| Compound | Space group | Case | Theory | Remark | Result | lab value |
|---|---|---|---|---|---|---|
| alpha-VIr | Cmmm | - | revPBE+D3 | - | net spin moment 0.00 μB per atom | - |
| AgSnSb | F-43m | - | r2SCAN | - | compression modulus 63 GPa | - |
| CoFeTaP glass (atomic ratio Co:Fe:Ta:P = 34:23:18:25) | - | - | r2SCAN | a learned potential made the glass | density 9.86 g cm⁻³ | - |
| SnMn$_3$Li$_2$O$_8$ | No. 36 | - | r2SCAN+U | - | net spin moment 0.21 μB per atom | - |
| Au$_2$Pt$_2$Sr$_3$Ge$_4$ | No. 71 | - | r2SCAN | - | 4p orbital population per Ge atom (occupied states) 3.3; centre of gravity of the occupied Ge 4p states with respect to the Fermi energy -3.17 eV | - |
| Zn$_4$PdCa | No. 216 | - | r2SCAN | - | C$_{abs}$/V of a small sphere in water (400–700 nm) 14 μm²/μm³; C$_{abs}$/V of a small sphere in water (700–1350 nm) 1.7 μm²/μm³ | - |
| Sc4Cu3Ga | R-3m | - | r2SCAN | - | plasma frequency ω$_p$ 4.64 eV; rms band velocity at the Fermi level 4.60 ×10⁵ m/s; interconnect figure of merit ρλ 10.9 ×10⁻¹⁶ Ω m²; plasma frequency along the direction where it is lowest 4.56 eV; largest principal value of ω$_p$ 4.68 eV; product of resistivity and electron mean free path along the most favourable axis 10.6 ×10⁻¹⁶ Ω m² | - |
| SnNiRu$_2$ | No. 123 | - | LDA+SOC | - | electronic DOS in a window of about ±0.2 eV centered on the Fermi energy 0.751 states/eV per atom | - |
| O3-NaTiS2 | R-3m | - | r2SCAN | - | compression modulus 64 GPa | - |
| Gd$_4$Ca$_3$O$_9$ | No. 146 | indium replacing calcium (InCa) (site 3 of 3), 1/6 substitution | PBEsol | - | a-axis lattice constant 5.803 angstrom; c-axis lattice parameter 25.36 angstrom; average distance from the impurity site to the 3 nearest atoms 2.204 angstrom; per-atom volume change ΔV/V$_0$ 0.438 % | - |
| ZrSiO4 | I41/amd | on the r2SCAN structure | HSE06 | - | computed E$_g$ (direct) 6.73 eV | - |
| Cr3Ir | Pm-3n | - | r2SCAN | - | max. atomic moment 2.04 μB; volume magnetization μ$_{0M}$ 0.00 T; magnitude of the spin polarization at the Fermi level 0.00 %; min(E$_{non}$-FM) − E$_{FM}$ -231 meV per magnetic atom | - |
| BiIn$_5$Au$_6$ | No. 155 | +1.5% [1$\bar{1}$00] uniaxial strain | OFR2 | - | electronic DOS in a window of about ±0.4 eV centered on the Fermi energy 0.372 states/eV per atom | - |
| K$_5$PS | No. 123 | - | PBEsol | doubtful | mean electronic dielectric constant ε$_∞$ 5.193; zero-frequency electronic refractive index (directional average) 2.279 | - |
| GaPt$_3$Fe (010) | No. 15 | 7.2 Å thick film | PBEsol | - | highest spin moment of any atom 3.126 μB | - |
| AsS2 | P-1 | (-111) surface, ending in AsS over S, from the bulk band edges | HSE06 | - | surface ionization potential (IP) 5.94 eV | - |
| Ba$_4$AsSe$_2$I | No. 10 | - | r2SCAN+rVV10 | - | hole effective mass along [010] 0.33 m_0; hole effective mass along a direction 2° from [101] 1.1 m_0; hole effective mass along a direction 3° from [10$\bar{1}$] 5.9 m_0 | - |
| AgPd$_5$P (101) | No. 123 | terminated by half a layer of Pd over Pd and Pd | r2SCAN | - | directionally averaged tensile surface stress 1.6 N/m | - |
| L21 AlNi$_2$Ta | - | using the HfNi$_2$Al cell parameters | HSE06 | - | computed electronic band gap 0.00 eV | unstrained AlNi2Ta (Heusler, Fm-3m): band gap 0 eV (a metal, no gap) |
| In$_3$ZnAs$_3$Se | No. 160 | - | HSE06 with spin-orbit coupling | - | computed electronic band gap 0.72 eV | - |
| GaCuNi$_2$ | No. 225 | - | r2SCAN | - | CIE 1976 lightness 78; color coordinate a* 0.00; CIELAB b* 7; chroma (C*$_{ab}$) 7 | - |
| Mg$_3$NF$_3$ | No. 221 | hole transport | HSE06 + SOC | - | maximum power factor per unit relaxation time (PF/τ) at 300 K 15 ×10¹⁰ W/(m K² s); maximum power factor per unit relaxation time (PF/τ) at 600 K 39 ×10¹⁰ W/(m K² s); maximum power factor per unit relaxation time (PF/τ) at 900 K 59 ×10¹⁰ W/(m K² s) | - |
| C$_7$H$_{10}$N$_2$ | No. 14 | - | r2SCAN+rVV10 | - | computed electronic band gap 3.53 eV | - |
| barium digermanate | No. 64 | hole transport | HSE06 + SOC | - | Seebeck coefficient α for a doping density of 1e+18/cm³ at 900 K 784 μV K⁻¹; Seebeck coefficient α for a doping density of 1e+19/cm³ at 900 K 586 μV K⁻¹; Seebeck coefficient α for a doping density of 1e+20/cm³ at 900 K 388 μV K⁻¹; Seebeck coefficient α for a doping density of 1e+21/cm³ at 900 K 198 μV K⁻¹ | - |
| InAgI$_4$ | No. 82 | species: I | r2SCAN+rVV10 | - | mean energy to give off all its I as a solid 0.72 eV per I atom; relative mass loss Δm/m$_0$ for full I removal 69.5 % | - |
| Ga$_2$MgTe$_4$ | No. 97 | - | r2SCAN+rVV10 | - | formation energy -0.40 eV per atom | - |
| PdNa$_2$H$_2$ | No. 139 | - | r2SCAN | - | C$_{abs}$/V of a small sphere in water (400–700 nm) 34 μm²/μm³; C$_{abs}$/V of a small sphere in water (700–1350 nm) 5.0 μm²/μm³ | - |
| Ni$_2$YSrSi$_4$ | No. 38 | - | r2SCAN | - | mean atoms-in-molecules (AIM) charge on Sr 1.31 e; mean atoms-in-molecules (AIM) charge on Y 1.71 e; mean atoms-in-molecules (AIM) charge on Ni -0.84 e; mean atoms-in-molecules (AIM) charge on Si -0.33 e | - |
| Ga$_5$Ru$_6$Sc | No. 71 | - | r2SCAN | - | plasma frequency ω$_p$ 4.47 eV; rms band velocity at the Fermi level 3.86 ×10⁵ m/s; interconnect figure of merit ρλ 10.5 ×10⁻¹⁶ Ω m²; plasma frequency along the direction where it is lowest 3.86 eV; largest principal value of ω$_p$ 4.95 eV; product of resistivity and electron mean free path along the most favourable axis 9.07 ×10⁻¹⁶ Ω m² | - |
| ZnCd$_2$Hg$_2$Te$_5$ | No. 119 | - | r2SCAN+rVV10 | - | shear modulus μ 15 GPa; tensile modulus 40 GPa | - |
| C$_5$H$_3$Cl$_2$HgI$_2$Bi | No. 15 | - | MS1 | - | computed electronic band gap 1.67 eV | - |
| Zr6PdZn | Pm-3 | - | r2SCAN | the magnetic order is undecided | net spin moment 0.09 μB per atom | - |